DFT results

Formula & Symmetry & Case & Method & Remark & Result \\
\hline
(001) Bi2BrO4Tm surface & P4/mmm & terminated by half a plane of Br, with Bi beneath, from the bulk band edges & HSE & 4f levels left out & CBM depth below vacuum 4.97 eV \\
Sc2Ti2Ni8AlGa3 & Cm & - & SevenNet-0 (machine-learned potential) & - & bulk modulus B0 136 GPa \\
Rb2SnTe4Th & P2/m & - & r²SCAN & - & band gap Eg neglecting spin-orbit coupling (r2SCAN) 1.18 eV \\
B9Cd2N9 & P2/m & wavelength: 633, thickness: 10 & r²SCAN & - & a* value -13; b* value 60; C* value in CIELAB colour space 62; planar-surface αs 43 %; daylight transmittance at a film thickness of 10 nm 81 %; hyperbolic bandwidth 1.80 eV \\
K2O6RuTi & Fm-3m & neutral Ti vacancy (V_{Ti}), 40-atom cell, from the pure elements & GGA-PBEsol & - & E_form 10.67 eV \\
Ba2SSe & R-3m & - & r2SCAN+rVV10 & - & valence-band hole effective mass within the ab plane 0.98 m_0; m*h,∥c 0.94 m_0 \\
AlPtTi & P63/mmc & - & r²SCAN & - & average QTAIM charge of Ti 1.34 e; average QTAIM charge of Pt -3.09 e; average QTAIM charge of Al 1.75 e \\
Ga3PdRu2Sc3 & P-62m & - & r²SCAN & - & average interband contribution to Im(ε) in the 800–2500 nm range 47 \\